Formula, Theory, Unit cell volume (24 atoms) [Å³], Volume per atom [Å³]
layered perovskite Ta₂SrK₂O₇, GGA-PBEsol, 342.1, 14.25